First-principles data

crystal	space group	method	remark	magnetic moment per formula unit [μB]
orthorhombic MnTeI	#59	r2SCAN+rVV10	-	4.00
tetragonal In4HfSc5	#123	r2SCAN	-	0.00
trigonal UCs2I6	#164	HISS	another spin order may be lower	2.00
monoclinic La3B2N3	#10	HSE06	-	0.00
rhombohedral Zn17MnSc	#160	r2SCAN	-	4.01
monoclinic VCsS2	#15	HSE06	doubtful: the run may have ended in a false, metastable or unconverged electronic or spin state; other calculations of this phase find no net moment	0.75
orthorhombic VInO3	#62	r2SCAN+U	the magnetic order is undecided	0.00
tetragonal NiPdPt2Fe2	#99	BLYP	another spin order may be lower	7.44